Simulation summary

WC run on NaRhS2 (P-3m1) (remark: doubtful: it includes the strain energy of another functional's geometry) finished: formation energy = -0.82 eV atom⁻¹